1. barium vanadium oxide (Ba2V2O7) [P-1]: r2SCAN meta-GGA electron mass (at 10° from the normal to the bc plane) 37 m_e
2. Cs4Ag2BiSb [Amm2]: r2SCAN+rVV10 electron mass (along c) 0.43 m_e, electron mass (along a) 0.44 m_e, electron mass (along b) 0.58 m_e